Calculated properties

At the DFT (r2SCAN) level, Ni3Ir in Pmmn, orthorhombic shows a unit cell volume of 92.96 Å³ and a number of atoms in the cell of 8.
At the DFT (r2SCAN) level, TlBa2Ga3Te2Se6 in P2/m shows a unit cell volume (28 atoms) of 899.6 Å³.
According to PET-OMAD-S (machine-learned potential), NiCuAl2 in P4/mmm, tetragonal has a cell volume V (Z = 1) of 49.05 Å³.
According to GAM, SnCu in P6/mmm, hexagonal has a volume of the unit cell (6 atoms) of 122.9 Å³ and a volume per atom of 20.48 Å³.
According to HISS, RhPd4Pt4 in Cm, monoclinic has a volume of the conventional unit cell (18 atoms) of 265.4 Å³ and a volume per atom of 14.74 Å³.
At the DFT-PBEsol level, MnZn3Se4 in P-42m, tetragonal shows a unit cell volume of 181.7 Å³ and a number of formula units Z of 1.
At the DFT (r2SCAN) level, B20 CoGe in P213 shows a conventional cell volume (Z = 4) of 96.56 Å³.
According to DFT (r2SCAN), Sc5Rh2Ga5 in Immm, orthorhombic has a cell volume (Z = 2) of 431.5 Å³.
According to DFT-PBEsol, MgZn2Se3 in I-4m2 has a volume of the unit cell (12 atoms) of 283.3 Å³.
According to hybrid DFT (HSE06), Y3FeGa5 in P-62m, hexagonal (remark: doubtful) has a cell volume V (9 atoms) of 179.2 Å³.
At the DFT (r2SCAN) level, TiNb2C2 in C2/c, monoclinic shows a unit-cell volume (20 atoms) of 257.6 Å³.
According to DFT (r2SCAN), SrSiF6 in R-3m, rhombohedral has a unit-cell volume (hexagonal axes, Z = 3) of 279.1 Å³.
According to DFT (r2SCAN), BiInO3 in Cm has a volume of the conventional unit cell (Z = 2) of 161.8 Å³.
According to MACE-MPA-0 (machine-learned potential), MnCoPtAl in F-43m has a unit cell volume of 215.0 Å³, a number of formula units Z of 4 and a volume per atom of 13.43 Å³.
At the DFT (LDA) level, CdPd2Zn in Fm-3m, cubic shows a unit cell volume (16 atoms) of 235.6 Å³.
According to DFT (r2SCAN), MgFeB14 in Imma, orthorhombic has a unit cell volume of 494.7 Å³ and a number of atoms in the cell of 64.